Task: estimate the DFT (r2SCAN) result for Ag3Ti4S8 (R3m).
Answer: maximum magnetic moment on an individual atom 0.52 μ_B, μ0M 0.00 T and magnetic energy difference ΔE = E_other − EFM (lowest-energy other order) -5 meV per magnetic atom

Q: What does DFT (r2SCAN) give for BaLaZn10 (Pmmm)?
A: The ωp is 4.37 eV, the rms Fermi velocity ⟨v_F²⟩^(1/2) is 6.34 ×10⁵ m/s, the ρ·λ is 17.3 ×10⁻¹⁶ Ω m², the smallest intraband plasma frequency is 3.67 eV, the maximum plasma frequency is 5.27 eV and the ρ0λ along the best axis is 12.5 ×10⁻¹⁶ Ω m².

Q: What does DFT (r2SCAN) give for the (100) surface of KBaPO4 (Pnma) (ending in Ba over O)?
A: The surface energy is 0.73 J m-2.

Task: estimate the DFT (PBEsol) result for ordered Rb0.5K0.5O (C2/c).
Answer: wavenumber of the lowest-lying optical phonon at the Brillouin zone centre (negative if imaginary) 65.51 cm-1

Task: estimate the DFT (r2SCAN) result for K3Au7 (Cmmm).
Answer: calculated band gap 0.00 eV

Q: What does hybrid DFT (HSE06) give for the (100) Ag2CaGeSi surface (I4mm) (8.5 Å film) (remark: doubtful: it includes the strain energy of another functional's geometry)?
A: The surface energy is 1.01 J m-2.

Q: What does DFT (r2SCAN) give for La2NiPt3As4 (P-4m2)?
A: The calculated band gap is 0.00 eV.

Q: What does r2SCAN+rVV10 and r2SCAN give for Ba2BiInS5 (Cmc21)?
A: The average energy of the polar longitudinal-optic modes is 26 meV.

Q: What does DFT (r2SCAN) give for CuIr8 (I4/mmm)?
A: The EFG Vzz (Cu) is -0.16 ×10²¹ V/m², the EFG asymmetry parameter η at the Cu site is 0.00, the unsigned quadrupole coupling constant (QCC) of Cu is 0.833 MHz and the highest Cu NQR frequency is 0.416 MHz.

Q: What does DFT (r2SCAN) give for CaRhGa (P4/nmm)?
A: The Fermi-level density of states is 0.25 per eV per atom.

Q: What does HSE06+SOC give for electrons as charge carriers in melilite-type barium magnesium disilicate?
A: The S (600 K, doping 1e+18 cm⁻³) is -487 μV K⁻¹, the S (600 K, doping 1e+19 cm⁻³) is -291 μV K⁻¹ and the S (600 K, doping 1e+20 cm⁻³) is -120 μV K⁻¹.

Q: What does hybrid DFT (HSE06) give for Ba2Si3O8 (P21)?
A: The calculated direct band gap is 6.28 eV.

Task: estimate the r2SCAN+rVV10 result for KTl2OsBr8 (P2/m).
Answer: EFG Vzz (K) 1.14 ×10²¹ V/m², EFG asymmetry parameter η at the K site 0.67, unsigned quadrupole coupling constant (QCC) of K 1.67 MHz, highest K NQR frequency 0.895 MHz, EFG Vzz (Tl) 10.3 ×10²¹ V/m² and EFG asymmetry parameter η at the Tl site 0.83

Task: estimate the r2SCAN+U+rVV10 result for CuFeCl5 (P-1).
Answer: electron band mass 1.70 m0

Q: What does DFT (r2SCAN) give for Ga3Ta5 (I4/mcm)?
A: The DOS at EF with SOC is 0.56 per eV per atom.

Task: estimate the DFT (r2SCAN) result for CoRhY2 (P4/mmm).
Answer: NN Y–Co separation 2.94 angstrom and NN Y–Rh separation 2.96 angstrom

Q: What does r2SCAN+U give for La2NiRhO6 (C2/m)?
A: The 46 component of the elastic stiffness tensor in Voigt notation is -29.0 GPa.

Q: What does DFT (r2SCAN) give for GaPt3Sr2Zn4 (P-4m2)?
A: The crystallographic density Dx is 9.24 g/cm^3.

Q: What does DFT (r2SCAN) give for sodium trihydrogen selenite (P21/c)?
A: The energy above hull (E_hull) is 28 meV/atom, the cohesion energy is 3.57 eV per atom and the crystallographic density Dx is 3.25 g/cm^3.
Experiment gives it a density of 3.18 g/cm³ (298 K, X-ray density, X-ray diffraction).

Q: What does r2SCAN+rVV10 give for F6HgIP (P1)?
A: The average Bader charge of Hg is 0.81 e, the average Bader charge of P is 3.99 e, the average Bader charge of I is 0.10 e and the average Bader charge of F is -0.82 e.

Q: What does DD-PBE0 give for Br6MgSn (R-3)?
A: The calculated band gap is 2.63 eV.

Task: estimate the HSE06+SOC result for AgIO4 (I41/a).
Answer: σaa/τ at zero doping and T = 900 K 0.00081 ×10¹⁸ per Ω m s and ratio of c-axis electrical conductivity to relaxation time at 900 K without doping 0.00073 ×10¹⁸ per Ω m s

Task: estimate the r2SCAN+rVV10 result for C6H3Br3O2 (P212121).
Answer: per-atom electron population of the occupied Br(4p) states 5.0 and normalized first moment of the occupied Br 4p projected density of states about the VBM -2.89 eV

Q: What does DFT-LDA give for Hf2Zr2S7Te (Cm)?
A: The electronic DOS in a window of about ±0.4 eV centered on the Fermi energy is 0.171 states/eV per atom.

Task: estimate the r2SCAN+rVV10 result for a NiO(100) (Fm-3m)/Ga2O3(100) (C2/m) junction.
Answer: work of separation W_sep 2.29 J m-2, minimum atom–atom distance between film and substrate 2.00 angstrom and interfacial dipole energy -0.391 eV

Task: estimate the PBE0 result for Hf on Al's site next to S on N's site in wurtzite AlN (P63mc) (remark: at or just beyond a band edge in HSE06).
Answer: trap level Et − Ev (0/-) 6.02 eV and trap depth Ec − Et (0/-) 0.30 eV

Q: What does r2SCAN+SOC give for Fe5Ti4V3 (Amm2)?
A: The spin-only saturation magnetization μ₀M_s is 0.33 T.

Q: What does r2SCAN+rVV10 give for AsLa4N2Sb2 (C2/m)?
A: The volume-specific absorption cross-section σ_abs/V of a small sphere in H₂O (400–700 nm) is 7.5 μm²/μm³ and the volume-specific absorption cross-section σ_abs/V of a small sphere in H₂O (700–1350 nm) is 5.5 μm²/μm³.

Task: estimate the r2SCAN with HSE06 band edges result for Mg_{Sc} in N6ScY5 (C2/m) (in the growth that favours it most).
Answer: formation energy (charge 0, Fermi level at VBM) 1.48 eV and formation energy (charge -1, Fermi level at VBM) 1.48 eV

Q: What does DFT (r2SCAN) give for CS3Sc8 (R-3m)?
A: The formation energy from the elements is -1.20 eV per atom.

Task: estimate the DFT (r2SCAN) result for NiPd2Pt3 (C2/c).
Answer: bulk resistivity times mean free path along the axis where the product is largest 12.6 ×10⁻¹⁶ Ω m² and transport spin polarization 12 %

Task: estimate the r2SCAN+rVV10 result for BiRbS2 (R3m).
Answer: energy above hull (E_hull) 16 meV/atom, cohesion energy 3.30 eV per atom, crystallographic density Dx 5.24 g/cm^3 and SOC-corrected formation energy -0.830 eV per atom